Computed values

compound	space group	theory	remark	result
BaPt2S3	P41212	r²SCAN + SOC	The undoped crystal's own electrons and holes change the coefficient by 10 μV/K or more up to 10¹⁸ per cm³ at 900 K, and the second set's often at heavier doping and lower temperature too. Those values hang on the gap, and on giving electrons and holes the same relaxation time. r2SCAN usually makes a gap too narrow	electrical conductivity per relaxation time σ/τ of the undoped material at 600 K 6.5e-05 ×10¹⁸ per Ω m s; electrical conductivity per relaxation time σ/τ of the undoped material at 900 K 0.0062 ×10¹⁸ per Ω m s
CeAu4Cd2	I4/mmm, No. 139	r²SCAN	-	Fermi-level density of states g(EF) in the presence of SOC 0.46 per eV per atom
NaSrAs	P-62m, No. 189	r²SCAN+rVV10	-	Pugh ratio (K/G) 1.29; longitudinal acoustic velocity 4.52 km s⁻¹; transverse sound velocity 2.79 km s⁻¹; Debye sound velocity vD 3.08 km s⁻¹; ΘD 307 K; minimum lattice contribution to the thermal conductivity 0.63 W/m·K
ScPt3Al2	P6_3/mmc, No. 194	r²SCAN	-	ωp 4.23 eV; r.m.s. Fermi speed 6.68 ×10⁵ m/s; product of resistivity and mean free path 19.6 ×10⁻¹⁶ Ω m²; minimum plasma energy ħω_p 3.15 eV; largest principal plasma frequency 4.68 eV; ρλ product along the best axis 16.6 ×10⁻¹⁶ Ω m²
Ga4AlP5	Imm2	r²SCAN	-	εs 11
PrBi2O4Cl	P4/mmm, No. 123	r²SCAN	-	Pugh ratio (K/G) 2.17; longitudinal acoustic velocity 3.87 km s⁻¹; transverse sound velocity 2.07 km s⁻¹; Debye sound velocity vD 2.31 km s⁻¹; ΘD 264 K; minimum lattice contribution to the thermal conductivity 0.66 W/m·K
film of Cu2HgSiTe4(103) on Ba3Nb2O8(01-15)	-	r²SCAN+rVV10 with HSE06 band edges	-	VBO (Cu2HgSiTe4 − Ba3Nb2O8) 3.00 eV; CBO (Cu2HgSiTe4 − Ba3Nb2O8) -2.50 eV
a-Hf0.77Al0.15Zr0.08O1.35N0.38	-	r²SCAN+rVV10	a learned potential made the glass	electronic dielectric constant 4.91; zero-frequency dielectric constant 21.7